DFT results

DD-RSH-CAM predicts that an interstitial hydrogen atom in tin tetraborate (Pmn2₁) has a (+/−) charge transition level above the VBM of 3.96 eV and a (+/−) charge transition level below the CBM of 1.93 eV.
DFT (r2SCAN) gives a substitutional aluminum impurity at the titanium site in non-crystalline O₆₀Sr₂₀Ti₂₀ (average over sites) (remark: the same calculation in HSE06 failed its lab check; a learned potential made the glass) a (0/−) charge transition level above the VBM of 0.49 eV.
hybrid DFT (HSE06) predicts that interstitial H in LiTlS (P4/nmm) has a (+/0) charge transition level above the VBM of 1.51 eV and a (+/0) charge transition level below the CBM of 0.00 eV.
DD-RSH-CAM predicts that a substitutional tellurium impurity at the antimony site in K₃Au₃Sb₂ (R3̄m) has a (+/0) charge transition level above the VBM of 1.56 eV and a (+/0) charge transition level below the CBM of 0.01 eV.
r2SCAN with HSE06 band edges gives the oxygen vacancy in PZT 75/25 (I4mm) (crystallographic site 8d, x/a = 0.24, y/b = 0, z/c = 0.82) (remark: further charges may be stable; The perfect crystal gains by a distortion that a defect or a carrier set off in the larger supercell, so it is probably unstable at 0 K, and these numbers are for the undistorted form) a (2+/0) charge transition level above the VBM of 2.67 eV and a (2+/0) charge transition level below the CBM of 0.61 eV.
DD-RSH-CAM gives Cd on Te's site in Mg2CdTe3 (Cc) (site 4a at 0.37 0.09 0.12) a (2+/+) charge transition level above the VBM of 1.70 eV, a (2+/+) charge transition level below the CBM of 1.60 eV, a (+/0) charge transition level above the VBM of 1.78 eV, a (+/0) charge transition level below the CBM of 1.52 eV, a (0/−) charge transition level above the VBM of 2.64 eV and a (0/−) charge transition level below the CBM of 0.66 eV.
hybrid DFT (HSE06) predicts that a molybdenum interstitial in MgMoN₂ (P6₃/mmc) has a (+/0) charge transition level above the VBM of 0.67 eV and a (+/0) charge transition level below the CBM of 0.57 eV.
PBE0 predicts that C on Si's site next to a vacancy of Si in β-Si3N4 (P63/m) (remark: the host may rearrange around C_Si–v_Si(-2); C_Si–v_Si(-4) may not be converged; C_Si–v_Si can rearrange into a lower defect) has a (2−/4−) charge transition level above the VBM of 3.83 eV.